formula, symmetry, theory, formation energy [eV/atom]
Ti3Ni4Bi2Sb2, I-42m, r²SCAN, -0.48
K6Yb3P5S20, C2/c, r2SCAN+rVV10, -1.16
SiGe3S4, Cm, LDA, -0.35
Rb2NaCrOF5, Fmm2, r2SCAN+U, -2.86
CaMgNp2O8, Cmmm, r²SCAN, -3.12
Li5Cu7, C2/m, r²SCAN, 0.03
2-MnP4, P-1, LAK, -0.16
Ba2SnTe4, P21/c, r2SCAN+rVV10, -1.30
Sr2Al2Si, C2/m, r²SCAN, -0.36
TiMoSi2, Pmc21, r²SCAN, -0.51
MgRh4Zn2Si, P4/mmm, r²SCAN, -0.67
zhangpeishanite (BaClF), -, HSE06+D3, -3.61